Simulation summary

tetragonal Ga2Pd4Y (space group P42/mnm) | r²SCAN | Y 4d projected DOS at the Fermi level (states/eV per Y atom): 0.51 | Pd 4d projected DOS at the Fermi level (states/eV per Pd atom): 0.20 | Ga 4s projected DOS at the Fermi level (states/eV per Ga atom): 0.046 | Ga 4p projected DOS at the Fermi level (states/eV per Ga atom): 0.39
Sc4Co3Pd (space group P4/mmm) | r²SCAN | Sc 3d projected DOS at the Fermi level (states/eV per Sc atom): 0.33 | Co 3d projected DOS at the Fermi level (states/eV per Co atom): 0.14 | Pd 4d projected DOS at the Fermi level (states/eV per Pd atom): 0.069
SnTa4Se8 (space group P63/mmc) | r²SCAN | Sn 5s projected DOS at the Fermi level (states/eV per Sn atom): 0.009 | Sn 5p projected DOS at the Fermi level (states/eV per Sn atom): 0.11 | Ta 5d projected DOS at the Fermi level (states/eV per Ta atom): 0.67 | Se 4p projected DOS at the Fermi level (states/eV per Se atom): 0.090
tetragonal MoNbTa (space group I4mm) | r²SCAN | Ta 5d projected DOS at the Fermi level (states/eV per Ta atom): 0.70 | Nb 4d projected DOS at the Fermi level (states/eV per Nb atom): 0.72 | Mo 4d projected DOS at the Fermi level (states/eV per Mo atom): 0.82
rhombohedral CeRu3Sc3 (space group R3m) | r²SCAN | Ce 5d projected DOS at the Fermi level (states/eV per Ce atom): 0.30 | Ce 4f projected DOS at the Fermi level (states/eV per Ce atom): 0.37 | Sc 3d projected DOS at the Fermi level (states/eV per Sc atom): 0.41 | Ru 4d projected DOS at the Fermi level (states/eV per Ru atom): 0.19
rock-salt CdTe (space group Fm-3m) | r2SCAN+rVV10 | Cd 4d projected DOS at the Fermi level (states/eV per Cd atom): 0.026 | Te 5s projected DOS at the Fermi level (states/eV per Te atom): 0.004 | Te 5p projected DOS at the Fermi level (states/eV per Te atom): 0.73
orthorhombic FeMo3 (space group Cmmm) | r²SCAN | Mo 4d projected DOS at the Fermi level (states/eV per Mo atom): 0.49 | Fe 3d projected DOS at the Fermi level (states/eV per Fe atom): 0.45
NaPu4Br10 (space group I4/m) | r2SCAN+U | Pu 6d projected DOS at the Fermi level (states/eV per Pu atom): 0.024 | Pu 5f projected DOS at the Fermi level (states/eV per Pu atom): 3.20 | Br 4p projected DOS at the Fermi level (states/eV per Br atom): 0.023
La2Rh4AgSn3 (space group P-4m2) | r²SCAN | La 5d projected DOS at the Fermi level (states/eV per La atom): 0.58 | La 4f projected DOS at the Fermi level (states/eV per La atom): 0.084 | Rh 4d projected DOS at the Fermi level (states/eV per Rh atom): 0.45 | Ag 4d projected DOS at the Fermi level (states/eV per Ag atom): 0.075 | Sn 5s projected DOS at the Fermi level (states/eV per Sn atom): 0.060 | Sn 5p projected DOS at the Fermi level (states/eV per Sn atom): 0.39
YAgSi (space group Pnma) | r²SCAN | Y 4d projected DOS at the Fermi level (states/eV per Y atom): 0.24 | Ag 4d projected DOS at the Fermi level (states/eV per Ag atom): 0.021 | Si 3p projected DOS at the Fermi level (states/eV per Si atom): 0.052
orthorhombic Al3Pt4Y2 (space group Cmce) | r²SCAN | Y 4d projected DOS at the Fermi level (states/eV per Y atom): 0.74 | Pt 5d projected DOS at the Fermi level (states/eV per Pt atom): 0.19 | Al 3p projected DOS at the Fermi level (states/eV per Al atom): 0.38
La3Co2Ge3 (space group Cmcm) | r²SCAN | La 5d projected DOS at the Fermi level (states/eV per La atom): 0.45 | La 4f projected DOS at the Fermi level (states/eV per La atom): 0.059 | Co 3d projected DOS at the Fermi level (states/eV per Co atom): 0.50 | Ge 4s projected DOS at the Fermi level (states/eV per Ge atom): 0.012 | Ge 4p projected DOS at the Fermi level (states/eV per Ge atom): 0.19
ScPt2Au (space group P4/mmm) | r²SCAN | Sc 3d projected DOS at the Fermi level (states/eV per Sc atom): 0.040 | Pt 5d projected DOS at the Fermi level (states/eV per Pt atom): 0.027 | Au 5d projected DOS at the Fermi level (states/eV per Au atom): 0.018
YRh2GeSi (space group I4mm) | r²SCAN | Y 4d projected DOS at the Fermi level (states/eV per Y atom): 0.71 | Rh 4d projected DOS at the Fermi level (states/eV per Rh atom): 0.45 | Ge 4s projected DOS at the Fermi level (states/eV per Ge atom): 0.021 | Ge 4p projected DOS at the Fermi level (states/eV per Ge atom): 0.30 | Si 3p projected DOS at the Fermi level (states/eV per Si atom): 0.22
orthorhombic Cr4Fe3MnZr4 (space group Amm2) | r²SCAN | Zr 4d projected DOS at the Fermi level (states/eV per Zr atom): 0.64 | Cr 3d projected DOS at the Fermi level (states/eV per Cr atom): 0.60 | Mn 3d projected DOS at the Fermi level (states/eV per Mn atom): 0.36 | Fe 3d projected DOS at the Fermi level (states/eV per Fe atom): 0.46
hexagonal C2NbSc (space group P63/mmc) | r²SCAN | Sc 3d projected DOS at the Fermi level (states/eV per Sc atom): 0.13 | Nb 4d projected DOS at the Fermi level (states/eV per Nb atom): 0.24 | C 2p projected DOS at the Fermi level (states/eV per C atom): 0.13
trigonal Hg2Tl7 (space group P-3m1) | r²SCAN | Hg 5d projected DOS at the Fermi level (states/eV per Hg atom): 0.014 | Tl 6s projected DOS at the Fermi level (states/eV per Tl atom): 0.072 | Tl 6p projected DOS at the Fermi level (states/eV per Tl atom): 0.38
tetragonal Bi3Ni4Sb5Y4 (space group P-4m2) | r²SCAN | Y 4d projected DOS at the Fermi level (states/eV per Y atom): 0.50 | Ni 3d projected DOS at the Fermi level (states/eV per Ni atom): 0.68 | Bi 6s projected DOS at the Fermi level (states/eV per Bi atom): 0.037 | Bi 6p projected DOS at the Fermi level (states/eV per Bi atom): 0.34 | Sb 5s projected DOS at the Fermi level (states/eV per Sb atom): 0.019 | Sb 5p projected DOS at the Fermi level (states/eV per Sb atom): 0.37
monoclinic C5Nb5Zr (space group C2/m) | r²SCAN | Zr 4d projected DOS at the Fermi level (states/eV per Zr atom): 0.19 | Nb 4d projected DOS at the Fermi level (states/eV per Nb atom): 0.54 | C 2p projected DOS at the Fermi level (states/eV per C atom): 0.12
EuAcS2 (space group P4/mmm) | r2SCAN+rVV10 | Eu 5d projected DOS at the Fermi level (states/eV per Eu atom): 0.37 | Eu 4f projected DOS at the Fermi level (states/eV per Eu atom): 0.14 | Ac 6d projected DOS at the Fermi level (states/eV per Ac atom): 0.53 | Ac 5f projected DOS at the Fermi level (states/eV per Ac atom): 0.091 | S 3p projected DOS at the Fermi level (states/eV per S atom): 0.037
tetragonal Pt2VZn (space group P4/mmm) | r²SCAN | V 3d projected DOS at the Fermi level (states/eV per V atom): 0.79 | Pt 5d projected DOS at the Fermi level (states/eV per Pt atom): 0.22 | Zn 3d projected DOS at the Fermi level (states/eV per Zn atom): 0.006
hexagonal C2GeTi4Zn (space group P-6m2) | r²SCAN | Ti 3d projected DOS at the Fermi level (states/eV per Ti atom): 0.63 | Zn 3d projected DOS at the Fermi level (states/eV per Zn atom): 0.013 | Ge 4s projected DOS at the Fermi level (states/eV per Ge atom): 0.008 | Ge 4p projected DOS at the Fermi level (states/eV per Ge atom): 0.091 | C 2p projected DOS at the Fermi level (states/eV per C atom): 0.042